DFT results

| Crystal | Symmetry | Method | Result |
|---|---|---|---|
| zirconium germanate | Pmn21 | rigid-ion Morse (force field) | unit-cell volume 133.0 Å³; number of formula units Z 2 |
| yttrium nickel germanide YNi4Ge | Cmmm | r2SCAN meta-GGA | cell volume V (Z = 2) 164.7 Å³ |